compound & theory & remark & result \\
\hline
CaZn$_{2}$As$_{2}$ (10$\bar{1}$1) with a Sb$_{2}$Se$_{3}$ (101) overlayer & r2SCAN+rVV10 & - & separation work 0.45 J m-2; shortest interatomic distance across the interface 2.52 angstrom; interfacial dipole 0.53 eV \\
K$_{2}$PdCl$_{4}$ (100) with a Bi$_{2}$O$_{2}$S (021) overlayer & r2SCAN+rVV10 & - & separation work 0.34 J m-2; shortest interatomic distance across the interface 2.59 angstrom; interfacial dipole 1.03 eV \\
ZrB$_{2}$ (0001) with a Cs (111) overlayer, coincidence cell 3 & r2SCAN+rVV10 & - & separation work 1.88 J m-2; shortest interatomic distance across the interface 3.04 angstrom; contact potential difference Φ(film) − Φ(substrate) -4.15 eV \\
F-43m InP(110) on Fm-3m K2Te(110) & r2SCAN+rVV10 & - & separation work 0.57 J m-2; shortest interatomic distance across the interface 2.96 angstrom; interfacial dipole 1.81 eV \\
AlGaAs$_{2}$ (100) [zincblende (110)] with a cubic CsPbBr$_{3}$ (100) overlayer & r2SCAN+rVV10 & - & separation work 0.79 J m-2; shortest interatomic distance across the interface 2.40 angstrom; interfacial dipole -0.94 eV \\
BaGeO$_{3}$ (001) with a Ta$_{2}$Se (001) overlayer & r2SCAN+rVV10 & this method failed a lab check: work of separation & separation work 0.37 J m-2 \\
KGa$_{3}$ (112) with a K$_{2}$MgH$_{4}$ (001) overlayer & r2SCAN+rVV10 & - & separation work 0.369 J m-2; shortest interatomic distance across the interface 1.64 angstrom; interfacial dipole -1.86 eV \\
Te$_{2}$O$_{5}$ (001) with a Pd$_{3}$Sn (111) overlayer & r2SCAN+rVV10 & this method failed a lab check: work of separation & separation work 0.83 J m-2 \\
monoclinic Ga$_{2}$O$_{3}$ (100) with a tetragonal GeO$_{2}$ (100) overlayer, coincidence cell 2 & r2SCAN+rVV10 & - & separation work 0.711 J m-2; shortest interatomic distance across the interface 1.84 angstrom; interfacial dipole 1.32 eV \\
InGa$_{3}$N$_{4}$ (010) [wurtzite (11-20)] with a Li$_{2}$Se (110) overlayer & r2SCAN+rVV10 & - & separation work 1.10 J m-2; shortest interatomic distance across the interface 1.91 angstrom; interfacial dipole -0.67 eV \\
V$_{2}$O$_{5}$ (001) with a ScCl$_{3}$ (0001) overlayer & r2SCAN+rVV10 & - & separation work 0.154 J m-2; shortest interatomic distance across the interface 3.14 angstrom; interfacial dipole -0.0158 eV \\
Aem2 Bi2TeO5(100) on F-43m GaAs(100), fit 2 & r2SCAN+rVV10 & - & separation work 0.635 J m-2; shortest interatomic distance across the interface 1.95 angstrom; interfacial dipole -1.18 eV \\
CdCl$_{2}$ (0001) with a TiW (111) [bcc (111)] overlayer & r2SCAN+rVV10 & this method failed a lab check: work of separation & separation work 1.55 J m-2 \\
Mg$_{3}$Nb$_{6}$O$_{11}$ (01$\bar{1}$2) with a TiAl (001) overlayer & r2SCAN+rVV10 & this method failed a lab check: work of separation & separation work 3.29 J m-2 \\
P-4m2 CdZnTe2(100) [zincblende (110)] on R-3m RbLaO2(10-14) & r2SCAN+rVV10 & - & separation work 0.450 J m-2; shortest interatomic distance across the interface 1.87 angstrom; interfacial dipole 1.69 eV \\
Sb (0001)/delafossite-type PtCoO$_{2}$ (01$\bar{1}$2) stack & r2SCAN+rVV10 & this method failed its lab check & ideal work of separation (W$_{sep}$) 0.87 J m-2; contact angle (CA) 0 degrees \\